formula  space group  case  theory  remark  result
Hf-Mn-Co-Rh compound HfMnCoRh  F-43m  -  HSE  -  N(E) within ~0.2 eV of E<sub>F</sub> 0.280 states/eV per atom; spin polarization around the Fermi energy 51.46 %; Voigt–Reuss–Hill shear modulus 65.00 GPa; isotropic Young's modulus in the Voigt–Reuss–Hill (VRH) scheme 171.0 GPa; elastic stiffness c11 205.1 GPa; elastic stiffness c12 129.4 GPa
Ti-Ni compound Ti<sub>3</sub>Ni  P4/mmm  same cell size and shape as Zr<sub>3</sub>Ni  GGA-PBEsol  -  N(E) within ~0.2 eV of E<sub>F</sub> 1.690 states/eV per atom; ⟨v<sub>F</sub>⟩ 1.685 10⁵ m/s; intraband plasma frequency ω<sub>p</sub> (isotropic average) 2.849 eV; ab-plane unscreened plasma frequency 2.966 eV; intraband plasma frequency ω<sub>p</sub> (E ∥ c) 2.602 eV; bulk resistivity × MFP, directional mean 12.52 10⁻¹⁶ Ω m²
Ta-Ru-In compound TaRu<sub>2</sub>In  Fm-3m  same cell size and shape as TaRu<sub>2</sub>Al  SOGGA11  -  N(E) within ~0.2 eV of E<sub>F</sub> 0.134 states/eV per atom
VMo11  -  (001) film, about 13 Å thick ({110} on the underlying cubic axes)  SCAN+rVV10  -  N(E) within ~0.2 eV of E<sub>F</sub> 0.632 states/eV per atom
Pt-Cu compound PtCu  I4<sub>1</sub>/amd  -  HSE  -  N(E) within ~0.2 eV of E<sub>F</sub> 0.371 states/eV per atom; ⟨v<sub>F</sub>⟩ 4.578 10⁵ m/s
Hf<sub>3</sub>ZrCN<sub>2</sub>  I4mm  -  optB88-vdW  -  N(E) within ~0.2 eV of E<sub>F</sub> 0.498 states/eV per atom
gold tin antimonide (Au<sub>2</sub>SnSb<sub>2</sub>)  R-3m  -  HSE  -  N(E) within ~0.2 eV of E<sub>F</sub> 0.403 states/eV per atom
BaAsF  Cmcm  +1% biaxial strain in the (001) plane  r2SCAN+SOC  doubtful  N(E) within ~0.2 eV of E<sub>F</sub> 0.166 states/eV per atom
zirconium tungsten carbide (Zr<sub>2</sub>W<sub>2</sub>C<sub>3</sub>)  R-3m  -  r²SCAN  -  N(E) within ~0.2 eV of E<sub>F</sub> 0.345 states/eV per atom
Ca-Sc-Pd compound Ca<sub>2</sub>ScPd<sub>3</sub>  P4/mmm  (110)-oriented surface, slab thickness = 9.5 Å  BEEF-vdW  -  N(E) within ~0.2 eV of E<sub>F</sub> 0.462 states/eV per atom
GeSi8C  R3m  -  DFT-LDA  -  N(E) within ~0.2 eV of E<sub>F</sub> 0.076 states/eV per atom
Sc-Ta compound ScTa<sub>5</sub>  Cmmm  at 1 gigapascals  HSE  -  N(E) within ~0.2 eV of E<sub>F</sub> 0.997 states/eV per atom
4H-Cu  P63/mmc  -  HSEsol  -  N(E) within ~0.2 eV of E<sub>F</sub> 0.229 states/eV per atom
gold indium antimonide (AuInSb)  P3m1  (11-20)-oriented surface, slab thickness = 12.2 Å  GGA-PBEsol  -  N(E) within ~0.2 eV of E<sub>F</sub> 0.462 states/eV per atom
Ag-La-Co-Al compound AgLaCoAl<sub>2</sub>  P4/mmm  same cell size and shape as MgLaCoAl<sub>2</sub>  GGA-PBEsol  -  N(E) within ~0.2 eV of E<sub>F</sub> 0.676 states/eV per atom; maximum local spin moment 0.000 μ_B
TiNb5B3  R3  -  r²SCAN  -  N(E) within ~0.2 eV of E<sub>F</sub> 0.616 states/eV per atom
NbPtAl2  P4/mmm  -  MN15-L  -  N(E) within ~0.2 eV of E<sub>F</sub> 0.411 states/eV per atom; ⟨v<sub>F</sub>⟩ 4.822 10⁵ m/s
Sb<sub>2</sub>CrO<sub>2</sub>Te<sub>3</sub>  I4/mmm  -  HSE  -  N(E) within ~0.2 eV of E<sub>F</sub> 0.397 states/eV per atom; spin polarization around the Fermi energy 3.82 %; maximum local spin moment 3.573 μ_B
lanthanum ruthenium silicide (LaRu<sub>2</sub>Si)  Cmcm  -  GGA-PBEsol  -  N(E) within ~0.2 eV of E<sub>F</sub> 0.640 states/eV per atom
La-Ir-Pt compound LaIr<sub>3</sub>Pt<sub>2</sub>  P6/mmm  -  DFT-LDA  -  N(E) within ~0.2 eV of E<sub>F</sub> 0.826 states/eV per atom
tungsten molybdenum germanide (WMoGe<sub>4</sub>)  P4/mmm  (110)-oriented surface, slab thickness = 11.7 Å  HSE  -  N(E) within ~0.2 eV of E<sub>F</sub> 0.433 states/eV per atom
RuTi3Al4  P4/mmm  -  GGA-PBEsol  -  N(E) within ~0.2 eV of E<sub>F</sub> 0.906 states/eV per atom; Voigt–Reuss–Hill shear modulus 56.33 GPa; isotropic Young's modulus in the Voigt–Reuss–Hill (VRH) scheme 148.9 GPa; elastic stiffness c11 190.3 GPa; elastic stiffness c12 102.3 GPa; elastic stiffness c13 128.1 GPa
CrIn4  Im-3m  -  AM05  -  N(E) within ~0.2 eV of E<sub>F</sub> 0.181 states/eV per atom
La-Y-Co-Ga compound LaY<sub>2</sub>Co<sub>4</sub>Ga<sub>2</sub>  C2/m  -  WC  -  N(E) within ~0.2 eV of E<sub>F</sub> 1.154 states/eV per atom; spin polarization around the Fermi energy -30.33 %; maximum local spin moment 0.851 μ_B
Hf-Ru-Co compound Hf<sub>4</sub>Ru<sub>3</sub>Co  Pmmm  +1% (001) biaxial strain, out-of-plane dimension fixed  MS0  -  N(E) within ~0.2 eV of E<sub>F</sub> 0.383 states/eV per atom; spin polarization around the Fermi energy 43.97 %; maximum local spin moment 1.507 μ_B
Ca-Mg-Zn-Cd compound CaMgZn<sub>2</sub>Cd  I-4m2  -  r²SCAN  -  N(E) within ~0.2 eV of E<sub>F</sub> 0.485 states/eV per atom
ZrTi2Se6  P-3m1  -3.6% uniaxial strain along [1-100], other dimensions held  HSE06+D3(BJ)  -  N(E) within ~0.2 eV of E<sub>F</sub> 0.114 states/eV per atom; E<sub>strain</sub> 11.49 meV/atom; uniaxial normal stress (compression negative) -4.851 GPa
SrPt2Zn3  P6/mmm  -  r2SCAN+SOC  -  N(E) within ~0.2 eV of E<sub>F</sub> 0.338 states/eV per atom
Ti-Co-Ga compound TiCo<sub>3</sub>Ga<sub>4</sub>  P4/mmm  same cell size and shape as MnCo<sub>3</sub>Ga<sub>4</sub>  GGA-PBEsol  -  N(E) within ~0.2 eV of E<sub>F</sub> 0.496 states/eV per atom
SrMoAsO2  P4/mmm  -  r2SCAN+rVV10  -  N(E) within ~0.2 eV of E<sub>F</sub> 0.344 states/eV per atom
Nb-Ni compound NbNi<sub>4</sub>  I4/m  -  MS2  -  N(E) within ~0.2 eV of E<sub>F</sub> 1.171 states/eV per atom
calcium ruthenium nickel oxide (CaRuNiO<sub>6</sub>)  P312  -  SCAN+rVV10  -  N(E) within ~0.2 eV of E<sub>F</sub> 0.419 states/eV per atom; spin polarization around the Fermi energy 100 %; maximum local spin moment 1.356 μ_B